First-principles data

Calculations on CdHg5S4Te2 (P3m1) (+2% uniaxial strain along [11-20]) with r2SCAN yield an average volume per atom of 29 A^3/atom.